MoWB4 (space group R3m) was studied in LAK (remark: doubtful: it includes the strain energy of another functional's geometry), where its total energy with respect to the R-3m configuration with 14% unlike-atom pairs equals -0.467 meV/atom.